First-principles data

Within PET-MAD-S 1.6+D3(BJ) (machine-learned potential), ordered Ta0.5Nb0.5P [Pc, No. 7] is found to have a volume of the unit cell of 124.6 Å³ and a number of atoms in the cell of 8.

Within r²SCAN, Sr2CoSe4 [P4/nmm, No. 129] is found to have a unit cell volume of 417.9 Å³ and a number of formula units Z of 2.

Within r²SCAN, RbFeO2 [Pna21, No. 33] is found to have a volume of the unit cell of 273.8 Å³ and a number of formula units Z of 4.

palmierite-type Ba3V2O8 was studied in GGA-PBEsol, where its volume of the unit cell (hexagonal axes, 39 atoms) equals 602.8 Å³.

Li2PbCl6 [P-31c, No. 163] was studied in r2SCAN+rVV10, where its volume of the conventional unit cell (Z = 2) equals 402.3 Å³.

Mg3Al2Se6 [R3, No. 146] was studied in optPBE-vdW, where its volume of the conventional unit cell (hexagonal axes) equals 890.5 Å³ and its number of atoms in the cell equals 33.

Within HSE, TaPd2In [P4/mmm, No. 123] is found to have a unit cell volume of 66.84 Å³ and a number of formula units Z of 1.

Within SevenNet-l3i5 (machine-learned potential), MgZnO2 [Ima2] is found to have a cell volume V of 412.4 Å³ and a number of atoms in the cell of 32.

VCrGeC [P-3m1, No. 164] was studied in r²SCAN, where its volume of the unit cell (Z = 2) equals 95.12 Å³ and its volume per atom equals 11.89 Å³.

Within r²SCAN, Be2Si2P3Bi [C2, No. 5] is found to have a unit cell volume (16 atoms) of 301.2 Å³ and a volume per atom of 18.83 Å³.

V3C2Si [P63/mmc] was studied in HSE, where its unit cell volume (Z = 2) equals 122.6 Å³ and its volume per atom equals 10.21 Å³.

Within GGA-PBEsol, SnGeSb2Se2Te3 [Cm] is found to have a cell volume V of 527.8 Å³ and a number of formula units Z of 2.